Calculated properties

Ta5Ga2C3 (R-3m) / r2SCAN meta-GGA / total magnetic moment per formula unit: 0.00 μB
HfZrCo2Cu2Zn2 (P-4m2) / HSE06 hybrid DFT (remark: another spin order may be lower) / magnetic moment per formula unit: 3.57 μB
thorium osmium arsenide Th5OsAs4 (#129) / DFT (PBE) / total spin moment: 0.00 μB/formula unit
cesium silver arsenide CsAg2As (#166) / DFT (PBE) / magnetic moment per formula unit: 0.00 μB
TiV2MoO6 (R3) / revTPSS (remark: doubtful; other calculations of this phase find no net moment) / total spin moment per formula unit: 2.00 μB
LaY(BH4)6 (#202) / r2SCAN meta-GGA / magnetic moment per formula unit: 0.00 μB
intermetallic La3Tl2 (#136) / r2SCAN meta-GGA (remark: the magnetic order is undecided) / magnetic moment: 2.07 μB/formula unit
intermetallic Ca2Co3Zn (#166) / MS0 (remark: another spin order may be lower) / total magnetic moment: 3.92 μB/formula unit
lithium bromide (LiBr) (#166) / r2SCAN+D4 / magnetic moment: 0.00 μB per formula unit
scandium tungsten germanide ScWGe2 (#65) / r2SCAN meta-GGA / magnetic moment per formula unit: 0.00 μB
platinum tin silicide Pt7SnSi2 (#139) / r2SCAN meta-GGA / net magnetic moment: 0.00 μB per formula unit
Ti6Pb2O (P-3m1) / r2SCAN meta-GGA (remark: the magnetic order is undecided) / net moment m per formula unit: 0.00 Bohr magnetons
GeSbSe2Br (R-3m) / r2SCAN+rVV10 / net magnetic moment: 0.00 μB per formula unit
intermetallic CrRh5 (#65) / r2SCAN+rVV10 / magnetic moment: 0.83 μB per formula unit
Ru4SiGe (#187) / DFT (PBEsol) (remark: another spin order may be lower) / net moment: 1.10 μB/formula unit
rubidium cobalt fluoride Rb3Co2F9 (#5) / r2SCAN+U / magnetic moment: 0.00 μB/formula unit